| Compound | Symmetry | System | Functional | Result | measured |
|---|---|---|---|---|---|
| Cr2Hf2C3 | C2/m | (001) surface, 4.8 Å film | PBEsol+DMFT | electronic specific-heat coefficient γ 24.507 mJ/(mol K²) | - |
| Ag₄SF₃ | P2/c | - | r²SCAN | energy above hull (E_hull) 39 meV per atom; cohesive energy of the solid 3.03 eV atom⁻¹; electronic density of states at the Fermi level N(EF) 0.45 per eV per atom; γ_bare 8.48 mJ/(mol K²); density ρ 7.10 g/cm^3 | - |
| Nb₅Si₂ | P4/mbm | - | PET-MAD, harmonic, at constant volume, on a structure that the potential relaxed and DFT didn't | harmonic heat capacity at 298 K by a learned potential 157.5 J/(mol K) | - |
| monoclinic lithium metatitanate (Li2TiO3) | - | - | r²SCAN+U, harmonic, at constant volume | r2SCAN+U harmonic constant-volume heat capacity at 298 K 111.0 J/(mol K) | heat capacity 26.54 cal/(mol K) (298 K) |
| ordered Al₀.₅In₀.₅N | P-4m2 | - | PET-OMAD-S (machine-learned potential) | average linear thermal expansion coefficient at 300 K 3.034 ×10⁻⁶ K⁻¹; Grüneisen parameter at 300 K 0.645; heat capacity at 300 K under constant pressure 35.46 J/(mol K); S(298.15 K) 33.70 J/(mol K) | - |
| La₃AuC | C2/m | - | r²SCAN | energy above hull (E_hull) 40 meV per atom; cohesive energy of the solid 5.03 eV atom⁻¹; electronic density of states at the Fermi level N(EF) 0.53 per eV per atom; γ_bare 6.30 mJ/(mol K²); density ρ 7.58 g/cm^3; heat of formation with spin-orbit effects included -0.472 eV atom⁻¹ | - |
| Sc₆SnBi₂Te₃ | C2/m | - | r²SCAN+rVV10 | energy above hull (E_hull) 30 meV per atom; cohesive energy of the solid 4.53 eV atom⁻¹; electronic density of states at the Fermi level N(EF) 0.39 per eV per atom; γ_bare 11.0 mJ/(mol K²); density ρ 6.37 g/cm^3; heat of formation with spin-orbit effects included -1.071 eV atom⁻¹ | - |
| RuCo₂Al₃ | P4/mmm | - | PBEsol+DMFT | electronic specific-heat coefficient γ 6.072 mJ/(mol K²) | - |
| KAsOF4 | P21/c | - | r²SCAN | Cv (T = 50 K) 35.7 J/(mol K); Cv (T = 100 K) 67.2 J/(mol K); Cv (T = 200 K) 110.6 J/(mol K); Cv (T = 298 K) 135.8 J/(mol K); Cv (T = 600 K) 162.4 J/(mol K); Cv (T = 1000 K) 170.1 J/(mol K) | - |
| MgIn4Ga4 | I4/mmm | - | r²SCAN | energy above hull (E_hull) 116 meV per atom; cohesive energy of the solid 2.46 eV atom⁻¹; electronic density of states at the Fermi level N(EF) 0.36 per eV per atom; γ_bare 7.65 mJ/(mol K²); density ρ 6.44 g/cm^3 | - |
| ZrV₂Ga₂ | I4/mmm | - | r²SCAN | energy above hull (E_hull) 62 meV per atom; cohesive energy of the solid 4.55 eV atom⁻¹; electronic density of states at the Fermi level N(EF) 0.48 per eV per atom; γ_bare 5.60 mJ/(mol K²); density ρ 6.77 g/cm^3 | - |
| Ti₄GaGe₇ | I-4m2 | - | r²SCAN | energy above hull (E_hull) 13 meV per atom; cohesive energy of the solid 4.50 eV atom⁻¹; electronic density of states at the Fermi level N(EF) 0.21 per eV per atom; γ_bare 6.1 mJ/(mol K²); density ρ 6.68 g/cm^3 | - |
| TiVSi₂ | P2/m | - | GGA-PBEsol | lowest optical phonon frequency at Γ (imaginary shown as negative) 88.95 cm^-1; average linear thermal expansion coefficient at 300 K 12.38 ×10⁻⁶ K⁻¹; Grüneisen parameter at 300 K 1.988; heat capacity at 300 K under constant pressure 91.56 J/(mol K); S(298.15 K) 97.64 J/(mol K) | - |
| NdMn₂Ge₂ | I4/mmm | - | r²SCAN | energy above hull (E_hull) 0.0 meV per atom; electronic density of states at the Fermi level N(EF) 0.45 per eV per atom; γ_bare 5.30 mJ/(mol K²); density ρ 6.98 g/cm^3; total moment (4f moments not included) 0.00 μB per formula unit | - |
| LaHfNbO₅ | Pca2₁ | - | PET-MAD, harmonic, at constant volume, on a structure that the potential relaxed and DFT didn't | harmonic heat capacity at 298 K by a learned potential 157.6 J/(mol K) | - |
| CaRh₂GaGe | P4/nmm | - | r²SCAN | energy above hull (E_hull) 0.0 meV per atom; cohesive energy of the solid 4.76 eV atom⁻¹; electronic density of states at the Fermi level N(EF) 0.39 per eV per atom; γ_bare 4.60 mJ/(mol K²); density ρ 7.25 g/cm^3 | - |
| Sc₄PSe₃ | Cmmm | - | r²SCAN | energy above hull (E_hull) 7 meV per atom; cohesive energy of the solid 5.23 eV atom⁻¹; electronic density of states at the Fermi level N(EF) 0.47 per eV per atom; γ_bare 8.96 mJ/(mol K²); density ρ 4.64 g/cm^3 | - |
| tetragonal chromium monoboride (CrB) | I4₁/amd | at 15 gigapascals | PBEsol+DMFT | electronic specific-heat coefficient γ 2.738 mJ/(mol K²) | - |
| Sc5Co2 | C2/c | - | PBEsol+DMFT at 600 K with a fixed double counting | magnetic-ion character at the poorer band edge in DMFT, set to 0 if gapless or if a wide band determines the gap 0.00 %; electronic heat capacity coefficient by DMFT 22.82 mJ/(mol K²) | - |
| 3C-silicon carbide (SiC) | - | - | harmonic phonons in HSE06 (as a correction to r²SCAN's) | upper-to-lower edge frequency ratio of the lowest phonon band gap (HSE06, 1 if no gap) 1.17; zero-point vibrational energy calculated with HSE06 113.3 meV per atom; vibrational contribution to the entropy at T = 298 K at the HSE06 level 16.0 J/(mol K); HSE06 harmonic constant-volume heat capacity CV at 298 K 26.2 J/(mol K) | standard entropy 16.61 J/(mol K) (β, cubic, 298 K), heat capacity 27.6 J/(mol K) (β, 298 K, whisker) |
| V₄Co₂N | Fd-3m | - | r²SCAN | energy above hull (E_hull) 3 meV per atom; cohesive energy of the solid 5.26 eV atom⁻¹; electronic density of states at the Fermi level N(EF) 0.70 per eV per atom; γ_bare 11.62 mJ/(mol K²); density ρ 7.13 g/cm^3 | - |
| Mo3WO6 | R3 | - | PBEsol+DMFT | electronic specific-heat coefficient γ 1.97 mJ/(mol K²) | - |
| AuSnTe | P213 | - | r²SCAN+rVV10 | energy above hull (E_hull) 0.0 meV per atom; cohesive energy of the solid 3.46 eV atom⁻¹; electronic density of states at the Fermi level N(EF) 0.36 per eV per atom; γ_bare 2.52 mJ/(mol K²); density ρ 9.50 g/cm^3; heat of formation with spin-orbit effects included -0.199 eV atom⁻¹ | - |
| Ta3Nb3As3SbP2 | C2 | - | PBEsol+DMFT | electronic specific-heat coefficient γ 2.62 mJ/(mol K²) | - |
| Ni₂AuAl₂ | P4/mbm | - | r²SCAN | energy above hull (E_hull) 74 meV per atom; cohesive energy of the solid 4.45 eV atom⁻¹; electronic density of states at the Fermi level N(EF) 0.40 per eV per atom; γ_bare 4.70 mJ/(mol K²); density ρ 9.35 g/cm^3; heat of formation with spin-orbit effects included -0.474 eV atom⁻¹ | - |
| NiRh₂PtAl₄ | R-3m | - | r²SCAN | energy above hull (E_hull) 70 meV per atom; cohesive energy of the solid 5.41 eV atom⁻¹; electronic density of states at the Fermi level N(EF) 0.59 per eV per atom; γ_bare 11.12 mJ/(mol K²); density ρ 8.92 g/cm^3; heat of formation with spin-orbit effects included -0.951 eV atom⁻¹ | - |
| TiTaCo₄Ni₂ | Pmm2 | - | PBEsol+DMFT | electronic specific-heat coefficient γ 30.088 mJ/(mol K²) | - |
| Ba₂H₂Se | P-3m1 | - | r²SCAN+rVV10 | Cv (T = 50 K) 42.5 J/(mol K); Cv (T = 100 K) 64.0 J/(mol K); Cv (T = 200 K) 81.5 J/(mol K); Cv (T = 298 K) 95.5 J/(mol K); Cv (T = 600 K) 114.5 J/(mol K); Cv (T = 1000 K) 120.5 J/(mol K) | - |
| La₂Pd₃InAl₄ | P-4m2 | - | r²SCAN | energy above hull (E_hull) 63 meV per atom; cohesive energy of the solid 4.49 eV atom⁻¹; electronic density of states at the Fermi level N(EF) 0.59 per eV per atom; γ_bare 13.9 mJ/(mol K²); density ρ 6.60 g/cm^3 | - |
| Pd₃SeS₅ | R3 | biaxial ε∥ = -1%, (0001) plane | PBEsol+DMFT | electronic specific-heat coefficient γ 7.407 mJ/(mol K²) | - |
| Ti3P-type Nb₃Si | P4₂/n | - | PET-MAD, by thermodynamic integration | melting temperature from a universal interatomic potential 2281 K; melting enthalpy ΔHm from a foundation-model potential 124.8 kJ/mol; ΔV/V on melting (uMLIP) 2.8 % | melting point 1980 °C (Ti3P type, incongruent) |
| BaAg₄Sn₆ | P-6m2 | - | r²SCAN | energy above hull (E_hull) 131 meV per atom; cohesive energy of the solid 3.08 eV atom⁻¹; electronic density of states at the Fermi level N(EF) 0.38 per eV per atom; γ_bare 9.9 mJ/(mol K²); density ρ 7.69 g/cm^3; heat of formation with spin-orbit effects included -0.068 eV atom⁻¹ | - |